First-principles data

Crystal, Space group, Case, Functional, Result
InMgY2N, "P4/mmm, #123", -, r2SCAN, colour CIELAB (L*) 72; colour CIELAB (a*) -2; colour CIELAB (b*) -2; colour CIELAB (C*) 3
ZnPt2Y2, "Immm, #71", -, r2SCAN, interband ε2 (0.5 eV) 28; interband ε2 (0.75 eV) 37; interband ε2 (1 eV) 41; interband ε2 (1.25 eV) 26; interband ε2 (1.5 eV) 20; interband ε2 (2 eV) 14
SnMnK2F6, "R-3, #148", -, r2SCAN+U, electron mass (in the ab plane) 1.0 m_e; electron mass (along c) 2.6 m_e
Cd2Mg2TeSe3, "C2, #5", copper-on-cadmium substitution, "the study of a defect (r2SCAN+rVV10, along one configuration coordinate)", "width of the defect's emission band at half its height, at 300 K 0.25 eV; defect's Huang-Rhys factor 7.6"
Ga2Pd3Mg2, "C2/m, #12", -, r2SCAN, resistivity times mean free path along worst axis 13.7 ×10⁻¹⁶ Ω m²
R-3 SbI3(0001) on R-3m Sb2Te2Se(0001), -, -, r2SCAN+rVV10, work of separation 0.261 J/m²; shortest distance across 4.06 Å; interface dipole -0.0230 eV
MoS2O8, "P-1, #2", -, r2SCAN+U+rVV10, energy above hull 31 meV/atom; density 3.37 g/cm³
PuPaCsO6, "Imma, #74", -, r2SCAN shifted to the HSE06 gap, refractive index at long wavelengths 2.06; electronic permittivity 4.26; refractive index at 589 nm 2.18; birefringence at long wavelengths 0.109; birefringence at 589 nm 0.209; onset of direct absorption at 1 per μm 2.52 eV